Calculated properties

r²SCAN+SOC run on brannerite-type magnesium metavanadate, conduction electrons finished: highest power factor over relaxation time (300 K) = 25 ×10¹⁰ W/(m K² s), highest power factor over relaxation time (600 K) = 42 ×10¹⁰ W/(m K² s), highest power factor over relaxation time (900 K) = 48 ×10¹⁰ W/(m K² s)
r²SCAN+SOC run on CaRh₂O₄ (Pnma), conduction electrons (remark: The undoped crystal's own electrons and holes change the coefficient by 10 μV/K or more up to 10¹⁸ per cm³ at 900 K, and the second set's often at heavier doping and lower temperature too. Those values hang on the gap, and on giving electrons and holes the same relaxation time. r2SCAN usually makes a gap too narrow. HSE06 gives these bands a gap of 2.76 eV) finished: highest power factor over relaxation time (300 K) = 9.7 ×10¹⁰ W/(m K² s), highest power factor over relaxation time (600 K) = 22 ×10¹⁰ W/(m K² s), highest power factor over relaxation time (900 K) = 30 ×10¹⁰ W/(m K² s)
r²SCAN+SOC run on indium monotelluride (R3m), conduction electrons (remark: The undoped crystal's own electrons and holes change the coefficient by 10 μV/K or more up to 10¹⁸ per cm³ at 900 K, and the second set's often at heavier doping and lower temperature too. Those values hang on the gap, and on giving electrons and holes the same relaxation time. r2SCAN usually makes a gap too narrow. HSE06 gives these bands a gap of 0.90 eV) finished: highest power factor over relaxation time (300 K) = 8.8 ×10¹⁰ W/(m K² s), highest power factor over relaxation time (600 K) = 25 ×10¹⁰ W/(m K² s), highest power factor over relaxation time (900 K) = 46 ×10¹⁰ W/(m K² s)
r²SCAN+SOC run on ordered Ga₀.₈₇₅Al₀.₁₂₅As (F-43m), conduction electrons finished: highest power factor over relaxation time (with a coefficient of at least 100 microvolt per K, 300 K) = 0.96 ×10¹⁰ W/(m K² s), highest power factor over relaxation time (with a coefficient of at least 100 microvolt per K, 600 K) = 23 ×10¹⁰ W/(m K² s)
HSE06+SOC run on Cs₃AlGe₂O₇ (C2/c), holes in the valence band (remark: The holes are so heavy that they may hop rather than move in bands, which the calculation assumes) finished: highest power factor over relaxation time (300 K) = 3.8 ×10¹⁰ W/(m K² s), highest power factor over relaxation time (600 K) = 3.6 ×10¹⁰ W/(m K² s), highest power factor over relaxation time (900 K) = 3.5 ×10¹⁰ W/(m K² s)
HSE06+SOC run on Y₂MgTe₄ (C2/m), conduction electrons finished: highest power factor over relaxation time (300 K) = 21 ×10¹⁰ W/(m K² s), highest power factor over relaxation time (600 K) = 48 ×10¹⁰ W/(m K² s), highest power factor over relaxation time (900 K) = 73 ×10¹⁰ W/(m K² s)
r²SCAN+SOC run on Ba₂CaPd₃O₆ (Fmmm), holes in the valence band finished: highest power factor over relaxation time (300 K) = 9.5 ×10¹⁰ W/(m K² s), highest power factor over relaxation time (600 K) = 7.9 ×10¹⁰ W/(m K² s), highest power factor over relaxation time (900 K) = 6.8 ×10¹⁰ W/(m K² s)
HSE06 run on Rb₂NaHoF₆ (I4/m), conduction electrons finished: highest power factor over relaxation time (300 K) = 3.0 ×10¹⁰ W/(m K² s), highest power factor over relaxation time (600 K) = 8.3 ×10¹⁰ W/(m K² s), highest power factor over relaxation time (900 K) = 15 ×10¹⁰ W/(m K² s)